DFT results

Q: What does PBE+D3(BJ) give for YBr3 (space group C2/m)?
A: The average spacing between neighboring layers is 6.371 Å.